Calculated properties

Calculations on Co1 Ge1 Ni1 Si1 in P2₁/m, No. 11 with PET-OMat-S (machine-learned potential) yield a unit cell volume (Z = 2) of 101.7 Å³.

With PBE, we obtain for BaPtSn2As in I4mm a unit cell volume (10 atoms) of 259.8 Å³ and a volume per atom of 25.98 Å³.